We ran HSE06 on Zr₃FeZn₂ in No. 123 and found that its unit cell volume (Z = 1) is 109.4 Å³.
We ran AM05 on Nb4TaMo3 in P4/mmm and found that its unit cell volume is 132.2 Å³ and its number of atoms in the cell is 8.
When TaFeNi₂ in No. 139 is calculated with r²SCAN, the unit cell volume is 99.09 Å³ and the number of formula units Z is 2.
We ran r²SCAN on purple plague (AuAl₂) in No. 225 and found that its unit cell volume is 217.1 Å³ and its number of formula units Z is 4.
We ran PBEsol on NbRu₄Zn₂Ge in No. 123 and found that its unit cell volume is 109.8 Å³ and its number of formula units Z is 1.
When LaScAl₂O₆ in No. 155 is calculated with WC, the unit cell volume (hexagonal axes) is 307.8 Å³, the number of atoms in the cell is 30 and the volume per atom is 10.26 Å³.
We ran PET-OMat-S (machine-learned potential) on Y₂TiRh₃ in No. 123 and found that its unit cell volume (Z = 1) is 110.3 Å³.
When FeTa₂O₆ in No. 3 is calculated with r2SCAN+U, the unit cell volume (54 atoms) is 629.1 Å³.